Cd2S2TeZn (P3m1, trigonal) was studied in BEEF-vdW, where its lowest optical phonon at the zone centre (negative if imaginary) equals 30.33 cm⁻¹.